r2SCAN+rVV10 run on Pm-3m PdCu3(110) on Immm RbO(011) (remark: this method failed a lab check: work of separation) finished: work of separation = 0.646 J/m2
MACE-MPA-0 (machine-learned potential) run on CrGeS₂ in R3̄m, No. 166 (remark: not the ground state) finished: G_Hill = 18.77 GPa, VRH Young's modulus = 48.96 GPa, C11 = 46.91 GPa, C12 = 19.05 GPa, C13 = 39.38 GPa, C33 = 167.1 GPa
r2SCAN+rVV10 run on Y₄BiTe₃ in Cmmm, No. 65 finished: λ_dip (reflectance) = 690 nm, reflectivity at the dip = 17 %
r2SCAN+rVV10 run on a-(ZnO)₀.₈₃₈(MgO)₀.₁₁₅(Ga₂O₃)₀.₀₄₇ (remark: a learned potential made the glass) finished: harmonic phonon specific heat at 100 K = 0.240 J g⁻¹ K⁻¹, harmonic phonon specific heat at 150 K = 0.344 J g⁻¹ K⁻¹, harmonic phonon specific heat at 200 K = 0.423 J g⁻¹ K⁻¹, harmonic phonon specific heat at 250 K = 0.479 J g⁻¹ K⁻¹, harmonic phonon specific heat at room temperature = 0.520 J g⁻¹ K⁻¹, harmonic phonon specific heat at 400 K = 0.569 J g⁻¹ K⁻¹
SevenNet-0 (machine-learned potential) run on YGaSi2 in P4/mmm (remark: doubtful: it relaxed to a cell whose proportions differ from the given one's by over 8%) finished: heat of formation = -0.36 eV atom⁻¹
HSE06 run on Cs₈As₂Se in Immm, No. 71 finished: calculated band gap E_g = 1.02 eV
SevenNet-0 (machine-learned potential) run on Zn₄S₂SeTe in I4̄, No. 82 finished: atomic volume = 23.3 Å³/atom
r2SCAN+rVV10 run on C₁₅H₁₀Cl₂O₂ in P1̄, No. 2 finished: closest H–O contact distance = 0.99 Å, closest C–H contact distance = 1.08 Å, closest C–O contact distance = 1.24 Å, C–C nearest-neighbor distance = 1.36 Å, closest C–Cl contact distance = 1.72 Å
HSEsol run on Li2CaBeAl2N4 in Pc finished: heat of formation = -1.10 eV atom⁻¹
r²SCAN run on 15R-SiC in R3m, No. 160 finished: ordinary index of refraction n_o (E ⊥ c) = 2.557, refractive index for light polarized along the c axis = 2.600 [measured: refractive index 2.65 (15R, in the basal plane), refractive index 2.69 (15R, at 589.5 nm, along c, 300 K)]
r²SCAN run on Fe₂Ni₅Cu in I4/mmm, No. 139 finished: L* = 85, color coordinate a* = -1, CIELAB b* = 0.00, C* = 1
r²SCAN run on NbPd₃Zn₂ (100) in P4/mmm, No. 123, outermost layer NbZn₂, subsurface 3 Pd finished: workfunction = 3.59 eV